Calculated properties

We ran r2SCAN+rVV10 on monoclinic C10H10CdCl2N2 (No. 14) and found that its ΔH_f is -0.2 eV atom⁻¹.

We ran HSE06+D3(BJ) on beta-V2O5 (+1.2% equibiaxial strain in (001)) and found that its lowest optical phonon frequency at Γ (imaginary shown as negative) is 92.51 cm^-1.

We ran r2SCAN on cubic Mg2Pa2O7 (No. 227) and found that its net spin moment is 0.0 μB/atom.

When MgTiRh2 (P4/mmm) is calculated with r2SCAN, the density of states at the Fermi level is 0.21 per eV per atom.

We ran HISS on tetragonal BeCuAgGeSe4 (No. 82) and found that its direction-averaged hole mass m_h (harmonic mean) is 0.327 m_e and its ΔH_mix relative to BeCu2GeSe4 (I-42m) and BeAg2GeSe4 (I-42m) is 15.01 meV/atom.

We ran r2SCAN on rhombohedral RbAuF6 (No. 148) and found that its electron Fröhlich coupling constant is 15.4, its Fröhlich α (holes) is 11.6 and its average LO phonon energy is 20 meV.

We ran r2SCAN+rVV10 on tetragonal Cu2WS4(001) covered by orthorhombic ScGe(010) (remark: this method failed a lab check: work of separation) and found that its work per unit area to separate the interface into two free surfaces is 1.16 J/m^2.

When YCu3V4O12 (Im-3) is calculated with r2SCAN, the cell volume per atom is 10 A^3/atom.

When tetragonal SrCaSn2As2 (No. 99) is calculated with r2SCAN+rVV10, the Re ε_r at 633 nm wavelength is 5.4 and the dielectric loss factor ε″ at 633 nm wavelength is 9.7.

We ran PBEsol on tetragonal CuAgHgSnSe4 (No. 82) and found that its Hill-averaged shear modulus G_H is 16.88 GPa, its Young's modulus (Voigt–Reuss–Hill average) is 46.16 GPa, its highest zone-center phonon frequency of the computed cell is 220.0 cm^-1, its ΔH_mix relative to Cu2HgSnSe4 (I-42m) and Ag2HgSnSe4 (I-42m) is -2.606 meV/atom, its VRH Poisson's ratio is 0.367 and its polycrystalline longitudinal elastic wave velocity v_l is 3.514 km s⁻¹.

When tetragonal Ag2AlGaSe4 (No. 82) is calculated with r2SCAN, the average electron effective mass is 0.13 m_e.

We ran r2SCAN on A15 Mo3Ge and found that its modulus of rigidity (G) is 127 GPa and its Young's modulus (Y) is 327 GPa.

We ran r2SCAN+rVV10 on the Pd(111)/ML WSSe (Se side down) contact and found that its rigid work of separation is 1.168 J/m^2, its interlayer distance is 2.438 Å, its WF of the contact is 5.285 eV and its E_vac(with sheet) − E_vac(without sheet) is -0.045 eV.

We ran r2SCAN on CuPdIrS4 (Imma) (remark: metallic, and in good metals electrons carry most of the heat) and found that its Pugh ratio (K/G) is 2.42, its longitudinal acoustic velocity is 5.12 km s⁻¹, its transverse sound velocity is 2.65 km s⁻¹, its average acoustic velocity is 2.96 km s⁻¹, its Debye temperature T_D is 341 K and its amorphous limit of the lattice thermal conductivity is 0.87 W m⁻¹ K⁻¹.

When the (112) surface of tetragonal NiTh4N4 (No. 139) (spin-restricted) is calculated with r2SCAN, the surface formation energy is 1.5 J/m^2.

We ran r2SCAN on trigonal Sc2Pt4GaAl (No. 164) and found that its λ at the reflectance dip is 520 nm and its reflectance at the dip is 42 %.